Computed values

* SnGeSeS (space group Pmc2₁), temperature: 300, mass of: Sn, mass: 72.6: Boltzmann equation in r²SCAN+rVV10, with Sn's mass set to 72.6 directionally averaged κL at 300 K from the r2SCAN phonon BTE with one element's mass altered 2.52 W/m·K, phonon thermal conductivity κph in the highest-κ direction at 300 K, from the Boltzmann equation with r2SCAN and a modified mass for one element 4.53 W/m·K, lattice thermal conductivity along the least conductive direction at 300 K (BTE, r2SCAN, one element's atomic mass modified) 1.27 W/m·K, r2SCAN-BTE phonon thermal conductivity anisotropy factor (highest/lowest direction) at 300 K after changing the atomic mass of one element 3.57, direction-averaged κL at 300 K without isotope scattering (r2SCAN phonon BTE, modified atomic mass for one element) 2.58 W/m·K, mean relative phonon linewidth at 300 K (BTE, r2SCAN, one element's mass changed) 1.90 %
* HoYO₂(O₂) (space group Cm), temperature: 300, mass of: Ho, mass: 88.9: Boltzmann equation in r²SCAN, with Ho's mass set to 88.9 directionally averaged κL at 300 K from the r2SCAN phonon BTE with one element's mass altered 17.61 W/m·K, phonon thermal conductivity κph in the highest-κ direction at 300 K, from the Boltzmann equation with r2SCAN and a modified mass for one element 18.92 W/m·K, lattice thermal conductivity along the least conductive direction at 300 K (BTE, r2SCAN, one element's atomic mass modified) 15.55 W/m·K, r2SCAN-BTE phonon thermal conductivity anisotropy factor (highest/lowest direction) at 300 K after changing the atomic mass of one element 1.22, direction-averaged κL at 300 K without isotope scattering (r2SCAN phonon BTE, modified atomic mass for one element) 17.62 W/m·K, mean relative phonon linewidth at 300 K (BTE, r2SCAN, one element's mass changed) 1.22 %
* fluorite EuF₂, temperature: 300, mass of: F, mass: 79.9: Boltzmann equation in r²SCAN, with F's mass set to 79.9 (remark: without scattering by electrons or spins) directionally averaged κL at 300 K from the r2SCAN phonon BTE with one element's mass altered 4.70 W/m·K, phonon thermal conductivity κph in the highest-κ direction at 300 K, from the Boltzmann equation with r2SCAN and a modified mass for one element 4.70 W/m·K, lattice thermal conductivity along the least conductive direction at 300 K (BTE, r2SCAN, one element's atomic mass modified) 4.70 W/m·K, r2SCAN-BTE phonon thermal conductivity anisotropy factor (highest/lowest direction) at 300 K after changing the atomic mass of one element 1.00, direction-averaged κL at 300 K without isotope scattering (r2SCAN phonon BTE, modified atomic mass for one element) 4.71 W/m·K, a-axis lattice thermal conductivity κ_lat at 300 K with mass substitution on one element (r2SCAN, phonon BTE) 4.70 W/m·K
* HgZn₃Se₄ (space group Pmn2₁), temperature: 300, mass of: Hg, mass: 24.3: Boltzmann equation in r²SCAN+rVV10, with Hg's mass set to 24.3 directionally averaged κL at 300 K from the r2SCAN phonon BTE with one element's mass altered 6.19 W/m·K, phonon thermal conductivity κph in the highest-κ direction at 300 K, from the Boltzmann equation with r2SCAN and a modified mass for one element 6.38 W/m·K, lattice thermal conductivity along the least conductive direction at 300 K (BTE, r2SCAN, one element's atomic mass modified) 6.05 W/m·K, r2SCAN-BTE phonon thermal conductivity anisotropy factor (highest/lowest direction) at 300 K after changing the atomic mass of one element 1.05, direction-averaged κL at 300 K without isotope scattering (r2SCAN phonon BTE, modified atomic mass for one element) 6.30 W/m·K, mean relative phonon linewidth at 300 K (BTE, r2SCAN, one element's mass changed) 1.89 %
* BaSbO₂Cl (space group Cmcm), temperature: 300, mass of: Cl, mass: 127.0: Boltzmann equation in r²SCAN, with Cl's mass set to 127 directionally averaged κL at 300 K from the r2SCAN phonon BTE with one element's mass altered 3.29 W/m·K, phonon thermal conductivity κph in the highest-κ direction at 300 K, from the Boltzmann equation with r2SCAN and a modified mass for one element 6.11 W/m·K, lattice thermal conductivity along the least conductive direction at 300 K (BTE, r2SCAN, one element's atomic mass modified) 1.57 W/m·K, r2SCAN-BTE phonon thermal conductivity anisotropy factor (highest/lowest direction) at 300 K after changing the atomic mass of one element 3.89, direction-averaged κL at 300 K without isotope scattering (r2SCAN phonon BTE, modified atomic mass for one element) 3.34 W/m·K, mean relative phonon linewidth at 300 K (BTE, r2SCAN, one element's mass changed) 2.22 %